{"formula": "CuTe2Br", "sg": "P21/c, monoclinic", "xc": "r2SCAN+SOC", "remark": "The undoped crystal's own electrons and holes change the coefficient by 10 μV/K or more up to 10¹⁸ per cm³ at 600 K and up to 10²⁰ at 900 K, and the second set's often at heavier doping and lower temperature too. Those values, of which some even have their sign reversed, hang on the gap, and on giving electrons and holes the same relaxation time. r2SCAN usually makes a gap too narrow. HSE06 gives these bands a gap of 1.25 eV", "undoped electrical conductivity over relaxation time along the best-conducting direction at 600 K [×10¹⁸ per Ω m s]": 0.014, "undoped electrical conductivity over relaxation time along the best-conducting direction at 900 K [×10¹⁸ per Ω m s]": 0.23, "second-largest eigenvalue of the σ/τ tensor at zero doping and 600 K [×10¹⁸ per Ω m s]": 0.014, "second-largest eigenvalue of the σ/τ tensor at zero doping and 900 K [×10¹⁸ per Ω m s]": 0.22, "undoped electrical conductivity over relaxation time along the third principal axis at 600 K [×10¹⁸ per Ω m s]": 0.0064, "undoped electrical conductivity over relaxation time along the third principal axis at 900 K [×10¹⁸ per Ω m s]": 0.094}
{"formula": "C6H4CuN5", "sg": "P-1, triclinic", "xc": "r2SCAN+SOC", "remark": "The holes are so heavy that they may hop rather than move in bands, which the calculation assumes", "900 K conductivity-to-relaxation-time ratio (undoped) [×10¹⁸ per Ω m s]": 4.5e-05}
{"formula": "monoclinic Cu2SiS3", "xc": "HSE06+SOC", "undoped electrical conductivity over relaxation time along the best-conducting direction at 900 K [×10¹⁸ per Ω m s]": 0.00037, "second-largest eigenvalue of the σ/τ tensor at zero doping and 900 K [×10¹⁸ per Ω m s]": 7.8e-05, "undoped electrical conductivity over relaxation time along the third principal axis at 900 K [×10¹⁸ per Ω m s]": 7.5e-05}
{"formula": "Ru4Al3B2", "sg": "P4/mmm", "xc": "HSE06+SOC", "undoped electrical conductivity over relaxation time along the a axis at room temperature [×10¹⁸ per Ω m s]": 170, "undoped electrical conductivity over relaxation time along the a axis at 600 K [×10¹⁸ per Ω m s]": 160, "undoped electrical conductivity over relaxation time along the a axis at 900 K [×10¹⁸ per Ω m s]": 160, "σc/τ (undoped, 300 K) [×10¹⁸ per Ω m s]": 310, "σc/τ (undoped, 600 K) [×10¹⁸ per Ω m s]": 330, "σc/τ (undoped, 900 K) [×10¹⁸ per Ω m s]": 340}
{"formula": "ordered ZnSnSb1.5P0.5", "sg": "C2, monoclinic", "xc": "HSE06+SOC", "300 K conductivity-to-relaxation-time ratio (undoped) [×10¹⁸ per Ω m s]": 2.3e-05, "600 K conductivity-to-relaxation-time ratio (undoped) [×10¹⁸ per Ω m s]": 0.015, "900 K conductivity-to-relaxation-time ratio (undoped) [×10¹⁸ per Ω m s]": 0.18}
{"formula": "SnPbTe2", "sg": "R-3m, rhombohedral", "xc": "HSE06+SOC", "300 K conductivity-to-relaxation-time ratio (undoped) [×10¹⁸ per Ω m s]": 0.30, "600 K conductivity-to-relaxation-time ratio (undoped) [×10¹⁸ per Ω m s]": 1.7, "900 K conductivity-to-relaxation-time ratio (undoped) [×10¹⁸ per Ω m s]": 4.7}
{"formula": "TlSe-type TlS", "xc": "r2SCAN+SOC", "remark": "The undoped crystal's own electrons and holes change the coefficient by 10 μV/K or more up to 10¹⁸ per cm³ at 600 K and up to 10¹⁹ at 900 K, and the second set's often at heavier doping and lower temperature too. Those values, of which some even have their sign reversed, hang on the gap, and on giving electrons and holes the same relaxation time. r2SCAN usually makes a gap too narrow. HSE06 gives these bands a gap of 1.04 eV", "undoped electrical conductivity over relaxation time along the a axis at room temperature [×10¹⁸ per Ω m s]": 1.8e-05, "undoped electrical conductivity over relaxation time along the a axis at 600 K [×10¹⁸ per Ω m s]": 0.017, "undoped electrical conductivity over relaxation time along the a axis at 900 K [×10¹⁸ per Ω m s]": 0.21, "σc/τ (undoped, 300 K) [×10¹⁸ per Ω m s]": 1.8e-05, "σc/τ (undoped, 600 K) [×10¹⁸ per Ω m s]": 0.017, "σc/τ (undoped, 900 K) [×10¹⁸ per Ω m s]": 0.22}
{"formula": "MgAg2O4", "sg": "I41/a, tetragonal", "xc": "r2SCAN+SOC", "remark": "The undoped crystal's own electrons and holes change the coefficient by 10 μV/K or more up to 10¹⁸ per cm³ at 900 K, and the second set's often at heavier doping and lower temperature too. Those values hang on the gap, and on giving electrons and holes the same relaxation time. r2SCAN usually makes a gap too narrow; The holes are so heavy that they may hop rather than move in bands, which the calculation assumes", "undoped electrical conductivity over relaxation time along the a axis at 900 K [×10¹⁸ per Ω m s]": 0.0042, "σc/τ (undoped, 900 K) [×10¹⁸ per Ω m s]": 0.0030}
{"formula": "SnBi2Se4", "sg": "R-3m, rhombohedral", "xc": "r2SCAN+SOC", "remark": "The undoped crystal's own electrons and holes change the coefficient by 10 μV/K or more up to 10¹⁹ per cm³ at 300 K, up to 10²⁰ at 600 K and up to 10²⁰ at 900 K, and the second set's often at heavier doping and lower temperature too. Those values hang on the gap, and on giving electrons and holes the same relaxation time. r2SCAN usually makes a gap too narrow. HSE06 gives these bands a gap of 0.20 eV", "undoped electrical conductivity over relaxation time along the a axis at room temperature [×10¹⁸ per Ω m s]": 0.28, "undoped electrical conductivity over relaxation time along the a axis at 600 K [×10¹⁸ per Ω m s]": 2.1, "undoped electrical conductivity over relaxation time along the a axis at 900 K [×10¹⁸ per Ω m s]": 5.1, "σc/τ (undoped, 300 K) [×10¹⁸ per Ω m s]": 0.16, "σc/τ (undoped, 600 K) [×10¹⁸ per Ω m s]": 1.0, "σc/τ (undoped, 900 K) [×10¹⁸ per Ω m s]": 2.4}
{"formula": "SiTe", "sg": "Cmc21, orthorhombic", "xc": "HSE06+SOC", "undoped electrical conductivity over relaxation time along the a axis at 600 K [×10¹⁸ per Ω m s]": 0.00083, "undoped electrical conductivity over relaxation time along the a axis at 900 K [×10¹⁸ per Ω m s]": 0.030, "ratio of b-axis electrical conductivity to relaxation time at 600 K without doping [×10¹⁸ per Ω m s]": 0.00097, "ratio of b-axis electrical conductivity to relaxation time at 900 K without doping [×10¹⁸ per Ω m s]": 0.031, "σc/τ (undoped, 600 K) [×10¹⁸ per Ω m s]": 0.0026, "σc/τ (undoped, 900 K) [×10¹⁸ per Ω m s]": 0.094}
{"formula": "Ag2GeTe2Se", "sg": "Cmc21, orthorhombic", "xc": "HSE06+SOC", "300 K conductivity-to-relaxation-time ratio (undoped) [×10¹⁸ per Ω m s]": 7.7e-05, "600 K conductivity-to-relaxation-time ratio (undoped) [×10¹⁸ per Ω m s]": 0.033, "900 K conductivity-to-relaxation-time ratio (undoped) [×10¹⁸ per Ω m s]": 0.26}
{"formula": "Cu2GeS3", "sg": "Imm2, orthorhombic", "xc": "r2SCAN+SOC", "remark": "The undoped crystal's own electrons and holes change the coefficient by 10 μV/K or more up to 10²⁰ per cm³ at 300 K, up to 10²⁰ at 600 K and up to 10²¹ at 900 K, and the second set's often at heavier doping and lower temperature too. Those values, of which some even have their sign reversed, hang on the overlap, and on giving electrons and holes the same relaxation time. r2SCAN can close a real gap. HSE06 gives these bands a gap of 0.65 eV", "300 K conductivity-to-relaxation-time ratio (undoped) [×10¹⁸ per Ω m s]": 3.5, "600 K conductivity-to-relaxation-time ratio (undoped) [×10¹⁸ per Ω m s]": 8.0, "900 K conductivity-to-relaxation-time ratio (undoped) [×10¹⁸ per Ω m s]": 13}
{"formula": "Cd2SrAs2", "sg": "P-3m1, trigonal", "xc": "r2SCAN+SOC", "remark": "The undoped crystal's own electrons and holes change the coefficient by 10 μV/K or more up to 10¹⁸ per cm³ at 900 K, and the second set's often at heavier doping and lower temperature too. Those values hang on the gap, and on giving electrons and holes the same relaxation time. r2SCAN usually makes a gap too narrow. HSE06 gives these bands a gap of 0.84 eV", "undoped electrical conductivity over relaxation time along the a axis at 600 K [×10¹⁸ per Ω m s]": 0.0066, "undoped electrical conductivity over relaxation time along the a axis at 900 K [×10¹⁸ per Ω m s]": 0.11, "σc/τ (undoped, 600 K) [×10¹⁸ per Ω m s]": 0.0018, "σc/τ (undoped, 900 K) [×10¹⁸ per Ω m s]": 0.030}
{"formula": "Ga4As3P", "sg": "P-43m", "xc": "r2SCAN+SOC", "900 K conductivity-to-relaxation-time ratio (undoped) [×10¹⁸ per Ω m s]": 0.0032}
{"formula": "ordered GeSe0.25S0.75", "sg": "P-1, triclinic", "xc": "HSE06+SOC", "undoped electrical conductivity over relaxation time along the best-conducting direction at 900 K [×10¹⁸ per Ω m s]": 0.0011, "second-largest eigenvalue of the σ/τ tensor at zero doping and 900 K [×10¹⁸ per Ω m s]": 0.00070, "undoped electrical conductivity over relaxation time along the third principal axis at 900 K [×10¹⁸ per Ω m s]": 0.00054}
{"formula": "PdSr2O3", "sg": "Immm, orthorhombic", "xc": "r2SCAN+SOC", "remark": "The undoped crystal's own electrons and holes change the coefficient by 10 μV/K or more up to 10¹⁹ per cm³ at 600 K and up to 10²⁰ at 900 K, and the second set's often at heavier doping and lower temperature too. Those values, of which some even have their sign reversed, hang on the gap, and on giving electrons and holes the same relaxation time. r2SCAN usually makes a gap too narrow. HSE06 gives these bands a gap of 2.03 eV", "σc/τ (undoped, 300 K) [×10¹⁸ per Ω m s]": 6.9e-06, "σc/τ (undoped, 600 K) [×10¹⁸ per Ω m s]": 0.0023, "σc/τ (undoped, 900 K) [×10¹⁸ per Ω m s]": 0.017}
{"formula": "AuIn5S8", "sg": "F-43m", "xc": "HSE06+SOC", "600 K conductivity-to-relaxation-time ratio (undoped) [×10¹⁸ per Ω m s]": 0.064, "900 K conductivity-to-relaxation-time ratio (undoped) [×10¹⁸ per Ω m s]": 0.57}
{"formula": "ordered GaSb0.25As0.75", "sg": "P-43m, cubic", "xc": "HSE06+SOC", "600 K conductivity-to-relaxation-time ratio (undoped) [×10¹⁸ per Ω m s]": 0.0034, "900 K conductivity-to-relaxation-time ratio (undoped) [×10¹⁸ per Ω m s]": 0.056}
{"formula": "InScTe3", "sg": "Cmc21, orthorhombic", "xc": "r2SCAN+SOC", "remark": "The undoped crystal's own electrons and holes change the coefficient by 10 μV/K or more up to 10¹⁸ per cm³ at 600 K and up to 10¹⁹ at 900 K, and the second set's often at heavier doping and lower temperature too. Those values hang on the gap, and on giving electrons and holes the same relaxation time. r2SCAN usually makes a gap too narrow. HSE06 gives these bands a gap of 0.86 eV", "300 K conductivity-to-relaxation-time ratio (undoped) [×10¹⁸ per Ω m s]": 0.00016, "600 K conductivity-to-relaxation-time ratio (undoped) [×10¹⁸ per Ω m s]": 0.049, "900 K conductivity-to-relaxation-time ratio (undoped) [×10¹⁸ per Ω m s]": 0.42}
{"formula": "ScCuSrSe3", "sg": "P21/m, monoclinic", "xc": "r2SCAN+SOC", "remark": "The undoped crystal's own electrons and holes change the coefficient by 10 μV/K or more up to 10¹⁸ per cm³ at 600 K and up to 10¹⁹ at 900 K, and the second set's often at heavier doping and lower temperature too. Those values, of which some even have their sign reversed, hang on the gap, and on giving electrons and holes the same relaxation time. r2SCAN usually makes a gap too narrow. HSE06 gives these bands a gap of 1.27 eV", "undoped electrical conductivity over relaxation time along the best-conducting direction at room temperature [×10¹⁸ per Ω m s]": 4e-05, "undoped electrical conductivity over relaxation time along the best-conducting direction at 600 K [×10¹⁸ per Ω m s]": 0.044, "undoped electrical conductivity over relaxation time along the best-conducting direction at 900 K [×10¹⁸ per Ω m s]": 0.52, "second-largest eigenvalue of the σ/τ tensor at zero doping and 300 K [×10¹⁸ per Ω m s]": 1.6e-05, "second-largest eigenvalue of the σ/τ tensor at zero doping and 600 K [×10¹⁸ per Ω m s]": 0.017, "second-largest eigenvalue of the σ/τ tensor at zero doping and 900 K [×10¹⁸ per Ω m s]": 0.19}
{"formula": "WSe2", "sg": "P63mc, hexagonal", "xc": "HSE06+SOC", "900 K conductivity-to-relaxation-time ratio (undoped) [×10¹⁸ per Ω m s]": 0.0015}
{"formula": "BaSrMgAsP", "sg": "Cmc21", "xc": "r2SCAN+SOC", "undoped electrical conductivity over relaxation time along the a axis at 600 K [×10¹⁸ per Ω m s]": 5.3e-05, "undoped electrical conductivity over relaxation time along the a axis at 900 K [×10¹⁸ per Ω m s]": 0.0056, "ratio of b-axis electrical conductivity to relaxation time at 600 K without doping [×10¹⁸ per Ω m s]": 1.2e-05, "ratio of b-axis electrical conductivity to relaxation time at 900 K without doping [×10¹⁸ per Ω m s]": 0.0012, "σc/τ (undoped, 600 K) [×10¹⁸ per Ω m s]": 1.8e-05, "σc/τ (undoped, 900 K) [×10¹⁸ per Ω m s]": 0.0020}
{"formula": "In2GeSe", "sg": "I-42d, tetragonal", "xc": "HSE06+SOC", "300 K conductivity-to-relaxation-time ratio (undoped) [×10¹⁸ per Ω m s]": 0.00033, "600 K conductivity-to-relaxation-time ratio (undoped) [×10¹⁸ per Ω m s]": 0.068, "900 K conductivity-to-relaxation-time ratio (undoped) [×10¹⁸ per Ω m s]": 0.47}
{"formula": "BiMgCa2N", "sg": "P4/mmm, tetragonal", "xc": "HSE06+SOC", "undoped electrical conductivity over relaxation time along the a axis at room temperature [×10¹⁸ per Ω m s]": 5.7, "undoped electrical conductivity over relaxation time along the a axis at 600 K [×10¹⁸ per Ω m s]": 6.9, "undoped electrical conductivity over relaxation time along the a axis at 900 K [×10¹⁸ per Ω m s]": 8.5, "σc/τ (undoped, 300 K) [×10¹⁸ per Ω m s]": 7.8, "σc/τ (undoped, 600 K) [×10¹⁸ per Ω m s]": 10, "σc/τ (undoped, 900 K) [×10¹⁸ per Ω m s]": 13}
{"formula": "ZrCuKSe3", "sg": "Cmcm, orthorhombic", "xc": "r2SCAN+SOC", "remark": "The undoped crystal's own electrons and holes change the coefficient by 10 μV/K or more up to 10¹⁹ per cm³ at 600 K and up to 10¹⁹ at 900 K, and the second set's often at heavier doping and lower temperature too. Those values hang on the gap, and on giving electrons and holes the same relaxation time. r2SCAN usually makes a gap too narrow. HSE06 gives these bands a gap of 0.96 eV", "300 K conductivity-to-relaxation-time ratio (undoped) [×10¹⁸ per Ω m s]": 0.00034, "600 K conductivity-to-relaxation-time ratio (undoped) [×10¹⁸ per Ω m s]": 0.10, "900 K conductivity-to-relaxation-time ratio (undoped) [×10¹⁸ per Ω m s]": 0.80}
{"formula": "Hg2GeSe4", "sg": "I-4, tetragonal", "xc": "HSE06+SOC", "600 K conductivity-to-relaxation-time ratio (undoped) [×10¹⁸ per Ω m s]": 4.9e-05, "900 K conductivity-to-relaxation-time ratio (undoped) [×10¹⁸ per Ω m s]": 0.0041}
{"formula": "YBa2GeS5", "sg": "Cmc21, orthorhombic", "xc": "r2SCAN+SOC", "remark": "The undoped crystal's own electrons and holes change the coefficient by 10 μV/K or more up to 10²¹ per cm³ at 300 K, up to 10²¹ at 600 K and up to 10²¹ at 900 K, and the second set's often at heavier doping and lower temperature too. Those values, of which some even have their sign reversed, hang on the overlap, and on giving electrons and holes the same relaxation time. r2SCAN can close a real gap. HSE06 gives these bands no gap", "undoped electrical conductivity over relaxation time along the a axis at room temperature [×10¹⁸ per Ω m s]": 340, "undoped electrical conductivity over relaxation time along the a axis at 600 K [×10¹⁸ per Ω m s]": 340, "undoped electrical conductivity over relaxation time along the a axis at 900 K [×10¹⁸ per Ω m s]": 340, "ratio of b-axis electrical conductivity to relaxation time at room temperature without doping [×10¹⁸ per Ω m s]": 0.19, "ratio of b-axis electrical conductivity to relaxation time at 600 K without doping [×10¹⁸ per Ω m s]": 0.19, "ratio of b-axis electrical conductivity to relaxation time at 900 K without doping [×10¹⁸ per Ω m s]": 0.19}
{"formula": "ZrBiAgS4", "sg": "Imma, orthorhombic", "xc": "r2SCAN+SOC", "remark": "The undoped crystal's own electrons and holes change the coefficient by 10 μV/K or more up to 10¹⁸ per cm³ at 900 K, and the second set's often at heavier doping and lower temperature too. Those values hang on the gap, and on giving electrons and holes the same relaxation time. r2SCAN usually makes a gap too narrow. HSE06 gives these bands a gap of 1.32 eV", "600 K conductivity-to-relaxation-time ratio (undoped) [×10¹⁸ per Ω m s]": 0.00092, "900 K conductivity-to-relaxation-time ratio (undoped) [×10¹⁸ per Ω m s]": 0.032}
{"formula": "AgAuTe4", "sg": "P2/c", "xc": "r2SCAN+SOC", "remark": "The undoped crystal's own electrons and holes change the coefficient by 10 μV/K or more up to 10²⁰ per cm³ at 300 K, up to 10²⁰ at 600 K and up to 10²⁰ at 900 K, and the second set's often at heavier doping and lower temperature too. Those values, of which some even have their sign reversed, hang on the overlap, and on giving electrons and holes the same relaxation time. r2SCAN can close a real gap. HSE06 gives these bands a gap of 0.05 eV", "300 K conductivity-to-relaxation-time ratio (undoped) [×10¹⁸ per Ω m s]": 6.5, "600 K conductivity-to-relaxation-time ratio (undoped) [×10¹⁸ per Ω m s]": 11, "900 K conductivity-to-relaxation-time ratio (undoped) [×10¹⁸ per Ω m s]": 17}
{"formula": "Ba4Bi2O", "sg": "P21/m", "xc": "r2SCAN+SOC", "remark": "The undoped crystal's own electrons and holes change the coefficient by 10 μV/K or more up to 10¹⁸ per cm³ at 600 K and up to 10¹⁹ at 900 K, and the second set's often at heavier doping and lower temperature too. Those values hang on the gap, and on giving electrons and holes the same relaxation time. r2SCAN usually makes a gap too narrow. HSE06 gives these bands a gap of 0.61 eV", "300 K conductivity-to-relaxation-time ratio (undoped) [×10¹⁸ per Ω m s]": 6.1e-06, "600 K conductivity-to-relaxation-time ratio (undoped) [×10¹⁸ per Ω m s]": 0.0079, "900 K conductivity-to-relaxation-time ratio (undoped) [×10¹⁸ per Ω m s]": 0.11}
{"formula": "ordered Ba0.5Sr0.5AgSeF", "sg": "P4mm, tetragonal", "xc": "r2SCAN+SOC", "900 K conductivity-to-relaxation-time ratio (undoped) [×10¹⁸ per Ω m s]": 0.00041}
{"formula": "InHf2C MAX phase", "xc": "r2SCAN+SOC", "remark": "The undoped crystal's own electrons and holes change the coefficient by 10 μV/K or more up to 10²¹ per cm³ at 300 K, up to 10²¹ at 600 K and up to 10²¹ at 900 K, and the second set's often at heavier doping and lower temperature too. Those values hang on the overlap, and on giving electrons and holes the same relaxation time. r2SCAN can close a real gap", "undoped electrical conductivity over relaxation time along the a axis at room temperature [×10¹⁸ per Ω m s]": 480, "undoped electrical conductivity over relaxation time along the a axis at 600 K [×10¹⁸ per Ω m s]": 480, "undoped electrical conductivity over relaxation time along the a axis at 900 K [×10¹⁸ per Ω m s]": 480, "σc/τ (undoped, 300 K) [×10¹⁸ per Ω m s]": 71, "σc/τ (undoped, 600 K) [×10¹⁸ per Ω m s]": 72, "σc/τ (undoped, 900 K) [×10¹⁸ per Ω m s]": 75}